Calculated properties

r2SCAN+rVV10 run on tetragonal Sn₂HgS₃ (I4/mmm) finished: cell volume V = 273.6 Å³, number of atoms in the cell = 12
DFT-PBE run on orthorhombic BaLaAu (Cmcm) finished: cell volume V (12 atoms) = 475.7 Å³
MACE-MPA-0 (machine-learned potential) run on HfNbO4 (P21/c) finished: cell volume V = 150.4 Å³, number of formula units Z = 2, volume per atom = 12.54 Å³
DFT (r2SCAN) run on monoclinic NaNp₂F₈ (C2/m) finished: cell volume V = 278.5 Å³, number of formula units Z = 2